DFT results

PBEsol gives tetragonal RbNa4CuO2Se (P4/mmm) (on the lattice of KNa4CuO2Se) (remark: doubtful: two programs disagree under PBEsol) a birefringence (extraordinary less ordinary index) of 0.038.